DFT results

cubic LiHg₁₂ in Im3̄
functional: r2SCAN+rVV10
total magnetic moment per formula unit: 0.00 μB

Fe4N in Pm-3m
functional: GGA-PBE
magnetic moment: 10.17 μB/formula unit

monoclinic HfTa₂Se₆ in C2/m
functional: r²SCAN
total spin moment: 0.00 μB/formula unit

monoclinic LaB₂C₄ in Cc
functional: GGA-PBEsol
magnetic moment: 0.00 μB/formula unit

monoclinic TaWAs₄ in Cm
functional: LDA
magnetic moment: 0.00 μB per formula unit

SrTa2O6 in P63/mcm
functional: r²SCAN
magnetic moment per formula unit: 0.00 μB

MgCd5As4 in I41/a
functional: r2SCAN+rVV10
magnetic moment per formula unit: 0.00 μB

orthorhombic FePtNi₂ in F222
functional: AM05
remark: another spin order may be lower
total spin moment per formula unit: 4.40 μB

orthorhombic MgAlVS₄ in Imma
functional: r²SCAN
magnetic moment per formula unit: 0.00 μB

cubic Ti₂MnOs in Fm3̄m
functional: revPBE
net moment: 0.48 μB/formula unit

tetragonal Li₂BaGeS₄ in I4̄2m
functional: r2SCAN+rVV10
total spin moment: 0.00 μB/formula unit

trigonal K₃InNp₂O₉ in P3̄m1
functional: r²SCAN
total magnetic moment: 0.00 μB per formula unit

orthorhombic TcPd₉CAs in Pmm2
functional: r²SCAN
net magnetic moment: 0.00 μB per formula unit

orthorhombic K₂SrSi₄ in Ima2
functional: r²SCAN
total magnetic moment per formula unit: 0.00 μB

monoclinic NiCrSe₄ in C2/m
functional: r2SCAN+rVV10
total spin moment: 0.00 μB/formula unit

tetragonal Sr₂FeTaO₆ in P4/mmm
functional: GGA-PBE
remark: other calculations of this phase find no net moment
total magnetic moment: 3.94 μB per formula unit

monoclinic In₃₆RuTe₁₇Se₁₈ in Cm
functional: r2SCAN+rVV10
net magnetic moment: 0.00 μB/formula unit

tetragonal Mo₂Be in I4/mcm
functional: r²SCAN
magnetic moment: 0.00 μB/formula unit

RbAg4In8 in I4/mmm
functional: r²SCAN
net moment per formula unit: 0.00 μB

CaMn2P2 in P-3m1
functional: PBEsol+SOC
remark: other calculations of this phase find no net moment
total magnetic moment per formula unit: 3.40 μB

Fe2RhIrAl in I4mm
functional: r²SCAN
total magnetic moment per formula unit: 7.33 μB

orthorhombic Co₃Pt₅ in Cmmm
functional: r²SCAN
M_tot: 8.22 μB per formula unit

triclinic Mo₅Re₃O₂₄ in P1
functional: r2SCAN+U
magnetic moment: 0.00 μB per formula unit

CaMgO2 in Pmmn
functional: r²SCAN
total spin moment: 0.00 μB/formula unit

monoclinic CrCoSb₄ in P2/m
functional: GGA-PBEsol
remark: another spin order may be lower
magnetic moment: 1.88 μB per formula unit

orthorhombic TaRhSb in Pnma
functional: r²SCAN
net moment per formula unit: 0.00 μB

BeSiAs2 in Pna21
functional: r2SCANh
net magnetic moment per f.u.: 0.00 μB

Ca7Ag16PdTe16 in C2/m
functional: HSEsol
net moment per formula unit: 0.00 μB

orthorhombic RbCrNb₂O₇ in Pmc2₁
functional: PBE+U
remark: another spin order may be lower
total magnetic moment per formula unit: 3.00 μB

Fe4SnSi3 in R3
functional: PBE+rVV10L
remark: another spin order may be lower
total magnetic moment: 4.12 μB/formula unit

tetragonal Lu₃Y₁₂Ni₂ in I4/mmm
functional: r²SCAN
net moment per formula unit: 0.46 μB

tetragonal LiCo₂GaS₄ in I4̄2m
functional: GGA-PBEsol
total spin moment per formula unit: 0.00 μB